DFT results

r²SCAN gives Cr3Ga4 [No. 12] an elastic constant (C46) of 8.9 GPa.

r²SCAN gives Hf4Pd3Rh [No. 6] an elastic constant (C44) of 67.0 GPa, an elastic constant (C55) of 25.1 GPa, an elastic constant (C66) of 56.9 GPa, an elastic constant (C15) of 0.2 GPa, an elastic constant (C25) of 3.1 GPa and an elastic constant (C35) of 0.4 GPa.

r²SCAN predicts that Ir7Sc3Si4 [No. 12] has an elastic constant (C46) of 8.0 GPa.

r²SCAN+rVV10 gives Br6PuTl2 [No. 162] an elastic constant (C11) of 19.9 GPa, an elastic constant (C12) of 15.7 GPa, an elastic constant (C13) of 4.9 GPa, an elastic constant (C33) of 14.3 GPa, an elastic constant (C44) of 2.3 GPa and an elastic constant (C15) of 2.2 GPa.

r²SCAN gives GeRh5Sc6 [No. 71] an elastic constant (C44) of 53.5 GPa, an elastic constant (C55) of 45.2 GPa and an elastic constant (C66) of 56.0 GPa.

r²SCAN+U predicts that CrO6SnY [No. 9] has an elastic constant (C11) of 275 GPa, an elastic constant (C12) of 134 GPa, an elastic constant (C13) of 97.7 GPa, an elastic constant (C22) of 292 GPa, an elastic constant (C23) of 104 GPa and an elastic constant (C33) of 171 GPa.

r²SCAN predicts that Ba3ScZn4 [No. 123] has an elastic constant (C11) of 46.4 GPa, an elastic constant (C12) of 22.4 GPa, an elastic constant (C13) of 20.3 GPa, an elastic constant (C33) of 59.9 GPa, an elastic constant (C44) of 19.1 GPa and an elastic constant (C66) of 29.5 GPa.

r²SCAN predicts that BCo3LaSi [No. 191] has an elastic constant (C11) of 236 GPa, an elastic constant (C12) of 163 GPa, an elastic constant (C13) of 103 GPa, an elastic constant (C33) of 358 GPa and an elastic constant (C44) of 91.2 GPa.

r²SCAN predicts that Ag2GeS2Se2Sr [No. 5] has an elastic constant (C46) of 0.6 GPa.

r²SCAN gives CuGaNiPd [No. 119] an elastic constant (C11) of 237 GPa, an elastic constant (C12) of 143 GPa, an elastic constant (C13) of 162 GPa, an elastic constant (C33) of 218 GPa, an elastic constant (C44) of 89.0 GPa and an elastic constant (C66) of 79.3 GPa.

r²SCAN gives SZn [No. 156] an elastic constant (C11) of 130 GPa, an elastic constant (C12) of 59.4 GPa, an elastic constant (C13) of 45.1 GPa, an elastic constant (C33) of 147 GPa, an elastic constant (C44) of 30.7 GPa and an elastic constant (C14) of 4.4 GPa.

r²SCAN gives CuTa5 [No. 12] an elastic constant (C11) of 258 GPa, an elastic constant (C12) of 186 GPa, an elastic constant (C13) of 143 GPa, an elastic constant (C22) of 258 GPa, an elastic constant (C23) of 154 GPa and an elastic constant (C33) of 300 GPa.

r²SCAN gives CaH4N2 [No. 14] an elastic constant (C44) of 30.7 GPa, an elastic constant (C55) of 20.5 GPa, an elastic constant (C66) of 19.8 GPa, an elastic constant (C15) of -6.9 GPa, an elastic constant (C25) of 14.5 GPa and an elastic constant (C35) of 2.5 GPa.

r²SCAN gives CeHf7O16 [No. 2] an elastic constant (C45) of 6.3 GPa, an elastic constant (C46) of -9.1 GPa and an elastic constant (C56) of 19.4 GPa.

r²SCAN+U+rVV10 predicts that Mo2OF8 [C2/m] (remark: elastically unstable) has an elastic constant (C46) of 5.7 GPa.

r²SCAN+rVV10 predicts that AlLaTe3 [No. 12] has an elastic constant (C44) of 26.5 GPa, an elastic constant (C55) of 32.3 GPa, an elastic constant (C66) of 16.0 GPa, an elastic constant (C15) of 12.6 GPa, an elastic constant (C25) of 2.6 GPa and an elastic constant (C35) of 10.9 GPa.